First-principles data

When orthorhombic SrB2S4 [Cccm, orthorhombic] is calculated with r2SCAN shifted to the HSE06 gap, the index of refraction for a-polarized light (589 nm) is 2.32, the refractive index nb at 589 nm is 2.17 and the RI at 589 nm (along c) is 2.17.